Simulation summary

Ba₂Au₅Sn₃ [Ibam] by DFT-r2SCAN -> density of electronic states at εF 0.43 per eV per atom
La₄Bi₂O [I4/mmm] by r²SCAN+rVV10 -> density of electronic states at εF 0.64 per eV per atom
ScZr2Ni2 [C2/m] by DFT-r2SCAN -> density of electronic states at εF 0.70 per eV per atom
Sr₂Ga₂Al₃ [C2/m] by DFT-r2SCAN -> density of electronic states at εF 0.40 per eV per atom
SrPtGe3 [I4mm] by DFT-r2SCAN -> density of electronic states at εF 0.30 per eV per atom
Mg₂Au₈Al [Immm] by DFT-r2SCAN -> density of electronic states at εF 0.27 per eV per atom
Pd21Ge8 [I41/a] by DFT-r2SCAN -> density of electronic states at εF 0.28 per eV per atom
Sc₂RuAuC [P4/mmm] by DFT-r2SCAN -> density of electronic states at εF 0.58 per eV per atom
Co₂ZrAl [Fm-3m] by DFT-r2SCAN -> density of electronic states at εF 0.24 per eV per atom
CoSc₂IrO₈ [Cmmm] by r²SCAN+U -> density of electronic states at εF 0.26 per eV per atom
Ca₃Au₂Ga₄ [C2/m] by DFT-r2SCAN -> density of electronic states at εF 0.40 per eV per atom
Ti₂MnIr₂CuGa₂ [P-4m2] by DFT-r2SCAN -> density of electronic states at εF 0.29 per eV per atom
Sr₂RhPdAl₆ [R-3m] by DFT-r2SCAN -> density of electronic states at εF 0.40 per eV per atom
Li₄Yb(BO₃)₂ [Pnnm] by DFT-r2SCAN -> density of electronic states at εF 0.12 per eV per atom
Ba₄Ir₆O₁₉ [I23] by DFT-r2SCAN -> density of electronic states at εF 0.28 per eV per atom
CoAs2 [Pnnm] by DFT-r2SCAN -> density of electronic states at εF 0.28 per eV per atom
AgNiF₄ [Cmmm] by r²SCAN+U -> density of electronic states at εF 0.18 per eV per atom
HfTiGe₂Sb₂ [P4mm] by DFT-r2SCAN -> density of electronic states at εF 0.36 per eV per atom
Y2Pd9Zn [P4/mmm] by DFT-r2SCAN -> density of electronic states at εF 0.76 per eV per atom
SmRuAsO [P4/nmm] by DFT-r2SCAN -> density of electronic states at εF 0.22 per eV per atom
Tb₂Co₂Al [Immm] by DFT-r2SCAN -> density of electronic states at εF 0.70 per eV per atom
Sr2RhIrIn4 [Amm2] by DFT-r2SCAN -> density of electronic states at εF 0.49 per eV per atom
Y4Se3S [Pm-3m] by DFT-r2SCAN -> density of electronic states at εF 0.49 per eV per atom
Ti₆IrSb [Pm-3] by DFT-r2SCAN -> density of electronic states at εF 1.14 per eV per atom